Simulation summary

Formula, Symmetry, Case, Method, max. atomic spin moment ms [μB]
LiY2RuO6, C2/m, under an applied pressure of 10 GPa, HLE17, 2.070